Simulation summary

We ran G₀W₀@HSE06 on YbSiN2 (P2_1/c) (start: HSE06) and found that its lowest direct HSE06+G0W0 bandgap is 1.86 eV.